According to r²SCAN, K2Li2SeS [P4mm] has an average Bader volume of K of 22.2 Å3, an average Bader volume of Li of 3.8 Å3, an average Bader volume of Se of 44.5 Å3 and an average Bader volume of S of 41.3 Å3. At the r²SCAN level, orthorhombic CaMnAl4 [Pmma] shows an average Bader volume of Ca of 14.1 Å3, an average Bader volume of Mn of 28.4 Å3 and an average Bader volume of Al of 16.8 Å3. According to r²SCAN+rVV10, Gd6FeBi2 [P-62m] has an average Bader volume of Gd of 23.7 Å3, an average Bader volume of Fe of 32.1 Å3 and an average Bader volume of Bi of 41.3 Å3. At the r²SCAN level, hexagonal Sm5Ge3C [P6_3/mcm] shows an average Bader volume of Sm of 20.1 Å3, an average Bader volume of Ge of 33.4 Å3 and an average Bader volume of C of 17.7 Å3. At the r²SCAN level, tetragonal HoRhIn5 [P4/mmm] shows an average Bader volume of Ho of 17.7 Å3, an average Bader volume of Rh of 21.3 Å3 and an average Bader volume of In of 23.8 Å3. At the r²SCAN level, Rh2Au2Zn3 [R-3m] shows an average Bader volume of Rh of 17.0 Å3, an average Bader volume of Au of 20.5 Å3 and an average Bader volume of Zn of 10.5 Å3. According to r²SCAN+rVV10, triclinic C10H10Cl2N6O [P-1] has an average Bader volume of C of 9.0 Å3, an average Bader volume of H of 5.1 Å3, an average Bader volume of O of 16.9 Å3, an average Bader volume of N of 13.0 Å3 and an average Bader volume of Cl of 29.5 Å3. According to r²SCAN, tetragonal MgMnPd2 [P4/mmm] has an average Bader volume of Mg of 5.4 Å3, an average Bader volume of Mn of 12.5 Å3 and an average Bader volume of Pd of 21.7 Å3. According to r²SCAN, tetragonal Tl4Ca3F10 [I4/mmm] has an average Bader volume of Tl of 29.8 Å3, an average Bader volume of Ca of 11.1 Å3 and an average Bader volume of F of 15.8 Å3. At the r²SCAN level, Rh4PtB2 [Ima2] shows an average Bader volume of Rh of 14.2 Å3, an average Bader volume of Pt of 17.1 Å3 and an average Bader volume of B of 5.8 Å3. At the r²SCAN level, tetragonal MoCo3Ga2 [P4/mmm] shows an average Bader volume of Mo of 14.2 Å3, an average Bader volume of Co of 12.0 Å3 and an average Bader volume of Ga of 11.6 Å3. At the r²SCAN level, tetragonal Ba2CaAu2 [P4/mbm] shows an average Bader volume of Ba of 30.4 Å3, an average Bader volume of Ca of 27.5 Å3 and an average Bader volume of Au of 41.8 Å3.